| crystal | symmetry | theory | remark | net magnetic moment [μB per formula unit] |
|---|---|---|---|---|
| Am4AsP3 | Pm-3m | HSE06 | another spin order may be lower | 24.01 |
| Ag2Au2Se4Si | I222 | r2SCAN+rVV10 | - | 0.00 |
| α-germanium monotelluride | R3m | r2SCAN+D4 | - | 0.00 |
| CuFe2O6Sr3 | P4/mmm | vdW-DF2 | another spin order may be lower | 6.26 |